Computed values

* CaZr2N3 [C2/m]: r2SCAN unit-cell volume 304.6 Å³, number of atoms in the cell 24, volume per atom 12.69 Å³